hexagonal W$_{2}$Fe$_{3}$Co (space group P6$_{3}$/mmc) was studied in PBEsol, where its volume of the conventional unit cell equals 141.2 Å³ and its number of formula units Z equals 2.

orthorhombic Y$_{2}$Ni$_{8}$SiGe (space group Immm) was studied in PBEsol, where its volume of the conventional unit cell equals 320.0 Å³, its number of formula units Z equals 2 and its volume per atom equals 13.33 Å³.

F6 Na2 U1 (space group #150) was studied in PBEsol, where its volume of the conventional unit cell equals 114.3 Å³ and its number of atoms in the cell equals 9.

Within r2SCAN, tetragonal TaNbO$_{4}$ (space group I4$_{1}$/a) is found to have a volume of the conventional unit cell (96 atoms) of 1129 Å³.

Within PBEsol, rhombohedral Co$_{3}$Al$_{3}$Si (space group R$\bar{3}$m) is found to have a volume of the conventional unit cell (hexagonal axes) of 258.7 Å³ and a number of atoms in the cell of 21.

cubic MgLi$_{2}$ (space group Fd$\bar{3}$m) was studied in MACE-MPA-0 (machine-learned potential), where its volume of the conventional unit cell equals 477.1 Å³ and its number of atoms in the cell equals 24.

Within BEEF-vdW, Ge4 Nb1 V1 (space group #12) is found to have a volume of the conventional unit cell of 189.5 Å³, a number of formula units Z of 2 and a volume per atom of 15.79 Å³.

Within r2SCAN, La3Ni (space group Pnma) is found to have a volume of the conventional unit cell (Z = 4) of 488.0 Å³.

Within PET-MAD-S 1.6 (machine-learned potential), ordered Cs0.5Rb0.5SbS0.5Te1.5 (space group P1, triclinic) is found to have a volume of the conventional unit cell (8 atoms) of 341.5 Å³.

TiRe12Mn4Ru12 (space group I-43m) was studied in PBE, where its volume of the conventional unit cell (58 atoms) equals 858.4 Å³.

orthorhombic Cd$_{2}$Zn$_{3}$O$_{5}$ (space group Imm2) was studied in AM05, where its volume of the conventional unit cell equals 268.6 Å³, its number of formula units Z equals 2 and its volume per atom equals 13.43 Å³.

rhombohedral Cd$_{5}$Hg$_{2}$Te$_{7}$ (space group R3m) was studied in MACE-MPA-0 (machine-learned potential), where its volume of the conventional unit cell (hexagonal axes) equals 1549 Å³ and its number of formula units Z equals 3.

Within r2SCAN, monoclinic Pb$_{3}$Sn$_{2}$S$_{5}$ (space group C2/m) is found to have a volume of the conventional unit cell of 517.0 Å³ and a number of formula units Z of 2.

Within PBEsol, Nb2WCo5 (space group Imm2) is found to have a volume of the conventional unit cell (16 atoms) of 199.1 Å³.

Within HSEsol, tetragonal LaGaN$_{2}$ (space group I$\bar{4}$2d) is found to have a volume of the conventional unit cell of 225.1 Å³ and a number of atoms in the cell of 16.

Within PBE, tetragonal Fe$_{2}$Co$_{3}$Ni$_{3}$ (space group P$\bar{4}$m2) is found to have a volume of the conventional unit cell (8 atoms) of 88.61 Å³.

Within PBEsol, orthorhombic Pd$_{2}$GeSi (space group Pmm2) is found to have a volume of the conventional unit cell (4 atoms) of 58.66 Å³ and a volume per atom of 14.66 Å³.

orthorhombic BaLuAgSe$_{3}$ (space group Cmcm) was studied in r2SCAN, where its volume of the conventional unit cell equals 637.2 Å³ and its number of formula units Z equals 4.

Within LDA, B-niobium pentoxide is found to have a volume of the conventional unit cell of 325.3 Å³ and a number of formula units Z of 4.

monoclinic RbNa$_{2}$HfCl$_{8}$ (space group P2/m) was studied in r2SCAN+rVV10, where its volume of the conventional unit cell (Z = 1) equals 330.6 Å³.

Within PET-OMat-S (machine-learned potential), tetragonal Y$_{6}$Zn$_{3}$HgIn$_{2}$ (space group I4mm) is found to have a volume of the conventional unit cell (24 atoms) of 592.2 Å³.

Within r2SCAN+rVV10, tetragonal CuPbOS (space group P4/nmm) is found to have a volume of the conventional unit cell (8 atoms) of 163.3 Å³.

Within r2SCAN+D3(BJ), Y6Zn3Si2Ge (space group C2/m) is found to have a volume of the conventional unit cell of 518.9 Å³ and a number of atoms in the cell of 24.

cubic WPdSi (space group F$\bar{4}$3m) was studied in RPBE, where its volume of the conventional unit cell (Z = 4) equals 208.3 Å³.

Within r2SCANh, monoclinic Ca$_{8}$BiTa$_{11}$O$_{38}$ (space group P2) is found to have a volume of the conventional unit cell (58 atoms) of 796.3 Å³.

trigonal Rb$_{2}$LiIrBr$_{6}$ (space group P$\bar{3}$m1) was studied in PET-OMat-S (machine-learned potential), where its volume of the conventional unit cell equals 325.6 Å³ and its number of formula units Z equals 1.

orthorhombic La$_{2}$Pt$_{5}$Al$_{3}$ (space group Ibam) was studied in r2SCAN, where its volume of the conventional unit cell (40 atoms) equals 779.6 Å³.

Within PBEsol, orthorhombic Y$_{3}$Cu$_{4}$Ge$_{4}$ (space group Immm) is found to have a volume of the conventional unit cell (22 atoms) of 374.7 Å³.

Within WC, RbNaHgF6 (space group P312) is found to have a volume of the conventional unit cell of 177.7 Å³ and a number of atoms in the cell of 9.

Within PBE, cubic RbSiBO$_{4}$ (space group F$\bar{4}$3m) is found to have a volume of the conventional unit cell of 371.0 Å³ and a number of atoms in the cell of 28.

orthorhombic FeCo$_{2}$Pt$_{5}$ (space group Cmmm) was studied in PBEsol, where its volume of the conventional unit cell equals 218.2 Å³ and its number of formula units Z equals 2.

rhombohedral Sb (space group R-3m) was studied in PBE, where its volume of the conventional unit cell (hexagonal axes, 6 atoms) equals 194.5 Å³.